Computed values

| compound | symmetry | case | expt. | theory | remark | formation energy from the elements [eV/atom] |
|---|---|---|---|---|---|---|
| Cd2(BO3)(OH)·H2O | P1 | - | - | DFT (r2SCAN) | - | -1.5 |
| P4ON6 | Pnnm | - | - | DFT (r2SCAN) | - | -0.7 |
| W5MoNi2 | P-4m2 | - | - | PET-OMat-S (machine-learned potential) | - | 0.1 |
| RbCr5Se8 | C2/m | - | - | DFT (r2SCAN) | - | -1.0 |
| MgAl2Se4 | I-4 | - | - | r2SCAN+D3(BJ) | - | -1.2 |
| VC (vanadium carbide) | P6_3/mmc | initially wurtzite | VC (Fm-3m): formation enthalpy -100.83 kJ/mol (298 K) | DFT (PBEsol) | - | -0.4 |
| NaPb2PuBr8 | P-1 | - | - | r2SCAN+U | - | -1.5 |
| Ag2SiF7 | C2/c | - | - | r2SCAN+rVV10 | - | -2.3 |
| NaPd(SO4)2 | C2/m | - | - | DFT (r2SCAN) | - | -1.3 |
| Ag2InAlO4 | P-3m1 | - | - | DFT (r2SCAN) | - | -1.6 |
| CaTeF6 | C2/m | - | - | DFT (r2SCAN) | - | -2.9 |
| Ca3Al3Sn2TaO14 | P321 | - | - | optB88-vdW | doubtful: it includes the strain energy of another functional's geometry | -2.9 |
| C14H19NO5S | P2_1 | - | - | r2SCAN+rVV10 | - | -0.3 |
| Hf5TeSe7 | Cm | - | - | MACE-MPA-0 (machine-learned potential) | - | -1.2 |
| GeSi4C4Sn | I-4 | - | - | DFT (r2SCAN) | - | 0.1 |
| Be3CrN4 | P-43m | - | - | DFT (r2SCAN) | - | -0.8 |